Computed values

formula & symmetry & theory & result \\
\hline
Ba1 Cu1 O6 Si2 & I4/mmm, tetragonal & DFT-r2SCAN & electron mass (in the ab plane) 44 m_e \\
C$_{18}$H$_{20}$Ag$_{2}$N$_{4}$O$_{6}$S$_{2}$ & P-1, triclinic & r2SCAN+rVV10 & electron mass (at 16° from [1−10]) 7.9 m_e; electron mass (at 18° from [110]) 13 m_e \\